Simulation summary

DFT (r2SCAN) predicts that Heusler ErCu₂In (remark: 4f moments left out) has a total magnetic moment of 0.00 μB/formula unit. DFT (r2SCAN) gives MgThTeO₆ (P312, #149) a total magnetic moment of 0.00 μB per formula unit. vdW-DF-cx gives ZrNb₂ReS₈ (P3m1, #156) a net magnetic moment of 0.00 μB per formula unit. DFT (r2SCAN) gives K₂ZnTiO₄ (Pca2₁, #29) a magnetic moment per formula unit of 0.00 μB. DFT (r2SCAN) gives NaTcO(AsO4) (C2/c) a magnetic moment of 0.00 μB per formula unit. r²SCAN+rVV10 predicts that KCr₂O₄ (Pmmn, #59) (remark: the magnetic order is undecided) has a total spin moment of 5.00 μB/formula unit. DFT (PBEsol) gives Co₂PdFe₉ (P4/mmm, #123) (remark: another spin order may be lower) a magnetic moment of 27.27 μB/formula unit. r²SCANh gives LiLaBi2 (P4/nmm) a total spin moment of 0.00 μB/formula unit. DFT (PBE) predicts that W₅SiB₂ (I4/mcm, #140) has a total spin moment per formula unit of 0.00 μB. DFT (r2SCAN) gives CuTi₁₆Sn₃O₄₀ (P1, #1) a magnetic moment per formula unit of 0.00 μB. DFT (r2SCAN) gives chalcopyrite CuBS₂ a total magnetic moment per formula unit of 0.00 μB. DFT (r2SCAN) gives CaGdPd₂As₂ (Pmn2₁, #31) (remark: the magnetic order is undecided) a net moment of 0.00 μB/formula unit.